Calculated properties

CoTi(SO4)3 [Cc] was studied in r²SCAN+U, where its volume of the conventional unit cell equals 926.2 Å³ and its number of formula units Z equals 4.